Computed values

barium tin oxide Ba<sub>2</sub>Sn<sub>3</sub>O<sub>8</sub> (space group C2/m), antisite barium on the tin sublattice (BaSn), Wyckoff site 4h, x = 0, y = 0.26, z = 0.5 by HSE06 → (0/2-) defect level above the top of the valence band 1.65 eV, (0/2-) defect level below the bottom of the conduction band 2.22 eV
B<sub>2</sub>AsP (space group P-4m2), phosphorus interstitial (P<sub>i</sub>) by HSE06 → (0/-) defect level above the top of the valence band 0.89 eV, (0/-) defect level below the bottom of the conduction band 0.91 eV
4H-SiC (space group P6<sub>3</sub>mc), chromium substitutional on carbon (CrC), site 2a: 0 0 0.19 by r2SCAN with HSE06 band edges (remark: further charges may be stable) → (3+/2+) defect level above the top of the valence band 0.30 eV, (3+/2+) defect level below the bottom of the conduction band 2.84 eV, (2+/+) defect level above the top of the valence band 0.72 eV, (2+/+) defect level below the bottom of the conduction band 2.42 eV, (+/0) defect level above the top of the valence band 2.14 eV, (+/0) defect level below the bottom of the conduction band 1.00 eV [lab value: SiC (4H, P63mc): defect level below the conduction band = 0.15 eV (for Cr, donor)]
fergusonite LuNbO<sub>4</sub> (space group C2/c), lutetium interstitial (Lu<sub>i</sub>) by r2SCAN with HSE06 band edges → (3+/2+) defect level above the top of the valence band 3.42 eV, (3+/2+) defect level below the bottom of the conduction band 1.80 eV, (2+/+) defect level above the top of the valence band 3.81 eV, (2+/+) defect level below the bottom of the conduction band 1.42 eV, (+/0) defect level above the top of the valence band 3.83 eV, (+/0) defect level below the bottom of the conduction band 1.40 eV
Ba<sub>2</sub>ScO<sub>3</sub>F (space group I4mm), chromium substitutional on scandium (CrSc) by HSE06 → (3+/2+) defect level above the top of the valence band 0.17 eV, (3+/2+) defect level below the bottom of the conduction band 4.87 eV, (2+/+) defect level above the top of the valence band 1.04 eV, (2+/+) defect level below the bottom of the conduction band 4.00 eV, (+/0) defect level above the top of the valence band 1.75 eV, (+/0) defect level below the bottom of the conduction band 3.29 eV
Zn<sub>2</sub>As<sub>2</sub>O<sub>7</sub> (space group C2/c), chlorine substitutional on oxygen (ClO), Wyckoff site 8f, x = 0.05, y = 0.35, z = 0.44 by HSE06 → (+/-) defect level above the top of the valence band 2.87 eV, (+/-) defect level below the bottom of the conduction band 1.33 eV
double perovskite Sr<sub>2</sub>NdTaO<sub>6</sub>, nitrogen substitutional on oxygen (NO), at (0.37, 0.27, 0.56) on a 4e lattice site by DD-RSH-CAM (remark: 4f levels left out) → (3+/2+) defect level above the top of the valence band 2.15 eV, (3+/2+) defect level below the bottom of the conduction band 4.50 eV, (0/-) defect level above the top of the valence band 3.12 eV, (0/-) defect level below the bottom of the conduction band 3.52 eV
amorphous Y2O3, C on Y's site, mean over sites by r2SCAN (remark: the same calculation in HSE06 failed its lab check; a learned potential made the glass) → (+/0) defect level above the top of the valence band 3.52 eV, (0/-) defect level above the top of the valence band 1.63 eV, (+/-) defect level above the top of the valence band 2.58 eV
wurtzite AlN, gold substitutional on aluminum (AuAl) by HSE06 → (+/0) defect level above the top of the valence band 1.18 eV, (+/0) defect level below the bottom of the conduction band 4.42 eV, (0/-) defect level above the top of the valence band 1.96 eV, (0/-) defect level below the bottom of the conduction band 3.64 eV, (-/2-) defect level above the top of the valence band 2.79 eV, (-/2-) defect level below the bottom of the conduction band 2.81 eV
Ga8SbAs7 (space group F-43m), Sb on Ga's site, site 16e at 0.62 0.62 0.62 by r2SCAN with HSE06 band edges (remark: further charges may be stable) → (2+/+) defect level above the top of the valence band 0.33 eV, (2+/+) defect level below the bottom of the conduction band 0.58 eV, (+/0) defect level above the top of the valence band 0.75 eV, (+/0) defect level below the bottom of the conduction band 0.17 eV
MgMoO<sub>4</sub>·H<sub>2</sub>O (space group P-1), manganese substitutional on magnesium (MnMg) by r2SCAN with HSE06 band edges → (2+/+) defect level above the top of the valence band 1.74 eV, (2+/+) defect level below the bottom of the conduction band 3.95 eV, (+/0) defect level above the top of the valence band 2.61 eV, (+/0) defect level below the bottom of the conduction band 3.08 eV
BiBO<sub>3</sub> (space group P2<sub>1</sub>/c), oxygen interstitial (O<sub>i</sub>) by DD-RSH-CAM (remark: further charges may be stable) → (0/2-) defect level above the top of the valence band 1.93 eV, (0/2-) defect level below the bottom of the conduction band 3.45 eV